thallium titanium oxide (Tl₂TiO₃) (Cmcm) was studied in DFT (PBE), where its magnetic moment equals 0.00 μB/formula unit.